Simulation summary

Task: estimate the r²SCAN result for Ca2Cu3Si5 (space group #72).
Answer: CIE 1976 lightness 77, redness (a*) 0.00, colour coordinate b* -1 and CIE 1976 a,b chroma 1

Q: What does r2SCAN+rVV10 give for boron-nitrogen-hydrogen glass (64 at.% B, 7 at.% N and 29 at.% H, density 2.025 g/cm³) (remark: a learned potential made the glass)?
A: The Young's modulus (Y) is 219.977 GPa, the mean coordination number is 5.664, the bond length averaged over all bonds is 1.748 Å, the per-atom formation energy is -0.039 eV per atom and the scalar pressure is 7.101 GPa.

Q: What does r²SCAN give for In2SiO5 (space group C2/c)?
A: The D_calc is 5.62 g cm⁻³, the energy relative to competing phases is 18 meV per atom and the E_coh is 5.25 eV per atom.

Q: What does PBEsol give for BaGeLi2O4 (space group #121)?
A: The Voigt–Reuss–Hill shear modulus is 35.39 GPa, the E_Hill is 93.00 GPa, the C11 is 139.2 GPa, the C12 is 66.01 GPa and the C13 is 57.21 GPa.

Q: What does r2SCAN+rVV10 give for PtS4Ti (space group #12)?
A: The elastic constant C44 is 32.3 GPa, the elastic constant C55 is 17.2 GPa, the elastic constant C66 is 25.9 GPa, the elastic constant C15 is -4.2 GPa, the elastic constant C25 is -8.3 GPa and the elastic constant C35 is -25.2 GPa.

Task: estimate the r²SCAN result for CuGd3S7Sn (space group #173) (at 600 K).
Answer: frequency below which phonons contribute 50% of κL 33 cm-1 and frequency below which phonons contribute 90% of κL 79 cm-1

Q: What does HSE06 give for a S(i) center in ordered BaSe0.8S0.2 (space group #71)?
A: The transition level ε(2+/0) measured from the VBM is 0.13 eV, the transition level ε(2+/0) measured down from the CBM is 2.71 eV, the transition level ε(0/2-) measured from the VBM is 2.53 eV and the transition level ε(0/2-) measured down from the CBM is 0.30 eV.

Q: What does r²SCAN give for Fe2Sb (space group #129)?
A: The iron 3d occupation number per atom is 6.8, the mean energy of the filled iron 3d states measured from the Fermi level is -2.67 eV, the antimony 5s occupation number per atom is 1.7, the mean energy of the filled antimony 5s states measured from the Fermi level is -9.95 eV, the antimony 5p occupation number per atom is 3.8 and the mean energy of the filled antimony 5p states measured from the Fermi level is -3.83 eV.